| crystal | symmetry | functional | conventional cell volume (Z = 2) [Å³] |
|---|---|---|---|
| La3Ce2PuN6 | C2/m | DFT (r2SCAN) | 410.2 |